molybdenite (MoS2) [P6_3/mmc, no. 194], Se_S-V_S pair | DFT-HSE06 (remark: Se_S–v_S(-1) has its parts in two layers) | total magnetisation (charge state -1) 1 μ_B
diamond cubic Si [Fd-3m], Bi on Si's site next to Ge on Si's site | DFT-HSE06 | total magnetisation (charge state +1) 0 μ_B
HfZrO4 [Pc, no. 7], La_Zr-Y_Hf pair, ordered arrangement of the alloy atoms | DFT-HSE06 | total magnetisation (charge state 0) 0 μ_B | total magnetisation (charge state -2) 0 μ_B
anatase TiO2, V_O-V_Ti pair | DFT-HSE06 (remark: the host may rearrange around v_O–v_Ti(+2); a lower state of v_O–v_Ti(+2) may be missing) | total magnetisation (charge state +2) 0 μ_B
2H-WSe2, V_Se-V_Se pair | DFT-HSE06 | total magnetisation (charge state 0) 0 μ_B | total magnetisation (charge state -1) 1 μ_B
zircon-type HfSiO4, F_O-La_Hf pair | DFT-HSE06 (remark: the host may rearrange around F_O–La_Hf(-2)) | total magnetisation (charge state -2) 0 μ_B
wurtzite GaN [P6_3mc, no. 186], Be_Ga-H_i pair | DFT-HSE06 | total magnetisation (charge state 0) 0 μ_B
zinc-blende AlAs [F-43m], Be on Al's site next to C on As's site | DFT-HSE06 | total magnetisation (charge state -1) 1 μ_B | total magnetisation (charge state -2) 0 μ_B